Calculated properties

* YBi3O4Se2 in Amm2, no. 38, (001) biaxial strain, ε = +0.5%: r2SCAN frequency of the lowest Γ-point optical mode (negative values denote imaginary frequencies) 42.30 cm^-1, average electronic part of the relative permittivity 9.074, long-wavelength refractive index n_∞ averaged over polarisation directions 3.012
* BeZnCdTe3 in Cc: PBEsol longitudinal acoustic velocity (polycrystalline average) 3.774 km/s, polycrystalline shear wave velocity 2.042 km/s, Debye temperature (elastic) 224.8 K
* Cu7P12S9Cl7 in P63mc: r2SCAN atomic volume 21.3 A^3/atom
* CdZn3Ge4N8 in P1, no. 1: r2SCAN+U, scaled to measurement r2SCAN+U-derived photon energy of Mn(II) emission 2.25 eV
* glassy Se-Ge-In (16 at.% Ge and 13 at.% In, balance Se): r2SCAN+rVV10 (remark: a learned potential made the glass) mass density (ρ) 4.608 g cm⁻³, Young's modulus of elasticity 19.714 GPa, mean coordination 2.793, mean bond distance 2.487 Å, formation energy per atom -0.262 eV atom⁻¹
* glassy AlHfON (23.3 at.% Al, 18.3 at.% Hf, 32.1 at.% O and 26.3 at.% N): r2SCAN+rVV10 (remark: a learned potential made the glass) mass density (ρ) 6.747 g cm⁻³, Young's modulus of elasticity 176.526 GPa, average coordination number of the cations 4.960, mean bond distance 1.995 Å, formation energy per atom -2.525 eV atom⁻¹
* CeOs2B2 in Fddd, (001) surface, ending in Os over CeB2: r2SCAN surface energy 2.40 J/m²
* Al2S3 (aluminum sulfide) in I41/amd, no. 141, manganese atom occupying an aluminum lattice site, Wyckoff position 8e at (0, 0.25, 0.2): r2SCAN with HSE06 band edges (remark: further charges may be stable) number of unpaired electrons per defect of charge -1 5